Within DFT (PBEsol), Cu3PTe4 (No. 121) is found to have a volume of the conventional unit cell of 400.6 Å³, a number of formula units Z of 2 and a volume per atom of 25.03 Å³.

Within DFT (PBEsol), SnHgCu2SeSTe2 (No. 1) is found to have a unit cell volume of 206.0 Å³ and a number of formula units Z of 1.

Within HSE06 hybrid DFT, SnMgPb2S4 (No. 10) is found to have a cell volume V of 191.4 Å³, a number of formula units Z of 1 and a volume per atom of 23.93 Å³.

L12 Al3Nb was studied in r2SCAN+rVV10, where its volume of the conventional unit cell equals 62.47 Å³ and its number of formula units Z equals 1.

Within r2SCAN meta-GGA, Al5N2P2As (Imm2) is found to have a cell volume V (20 atoms) of 321.2 Å³.

AuNi3 (No. 221) was studied in EAM (force field), where its volume of the conventional unit cell equals 49.50 Å³ and its number of formula units Z equals 1.

SnIn4O8 (No. 12) was studied in DFT (PBEsol), where its cell volume V equals 372.2 Å³ and its number of formula units Z equals 2.

CsFr3H4O4 (No. 1) was studied in r2SCAN meta-GGA, where its unit-cell volume equals 235.7 Å³ and its number of formula units Z equals 1.

Within PET-OMat-S (machine-learned potential), Fe4GdMg (No. 216) (remark: not the ground state) is found to have a unit-cell volume (Z = 4) of 360.7 Å³.

Bi3Al2Ga (No. 156) was studied in DFT (PBEsol), where its cell volume V equals 382.6 Å³ and its number of formula units Z equals 2.

RuFrF6 (No. 166) was studied in r2SCAN meta-GGA, where its conventional cell volume (hexagonal axes) equals 464.9 Å³ and its number of formula units Z equals 3.

Within r2SCAN meta-GGA, Ag2BaGeS4 (No. 121) is found to have a conventional cell volume of 379.2 Å³ and a number of formula units Z of 2.